{"compound": "Au2GeSTe2", "space_group": "P3m1", "method": "r²SCAN+SOC", "unit-cell volume [Å³]": 133.8, "number of formula units Z": 1, "volume per atom [Å³]": 22.30}
{"compound": "orthorhombic Ba4LaNb3O12", "space_group": "No. 42", "method": "r2SCAN", "conventional cell volume [Å³]": 1216, "number of atoms in the cell": 80}